With r²SCAN, we obtain for Zr5CuSn3 (P63/mcm) an incompressibility of 118 GPa.
Calculations on ZnNi₁₂Hf₃ (P4/mmm) with r²SCAN yield a zz component of the Zn electric-field-gradient tensor in its principal axis system of -0.06 ×10²¹ V/m², an EFG asymmetry (Zn) of 0.00, a Zn quadrupolar coupling constant C_Q (absolute value) of 0.182 MHz and a Zn NQR frequency ν_NQR (highest line) of 0.054 MHz.
Calculations on KRbMg2Bi2 (P4mm) with PET-OMat-S (machine-learned potential) yield an atomic volume of 36.1 Å³/atom.
With HSE, we obtain for Al on Zr's site next to Si on Zr's site in monoclinic ZrO2 (P21/c) a total magnetization for charge state q = 0 of 1 Bohr magnetons and a total magnetization for charge state q = -1 of 0 Bohr magnetons.
Calculations on the (010) surface plane of BaB₂S₄ (Cc) (terminated by S over Ba, from the bulk band edges) with r²SCAN yield a conduction band minimum below the vacuum level of 2.73 eV.
With WC, we obtain for WPbBa₂O₆ (C2/m) (remark: doubtful: it includes the strain energy of another functional's geometry) an enthalpy of formation of -2.38 eV per atom.
With r2SCAN+U, we obtain for Ti2VO6 (Pnnm) a net magnetization of 0.00 Bohr magnetons per atom.
Calculations on P63/mmc Dy(10-11) on Fm-3m CaO(100) with r2SCAN+rVV10 yield a shortest distance across the interface of 2.35 Å and an interface dipole (ID) of 2.85 eV.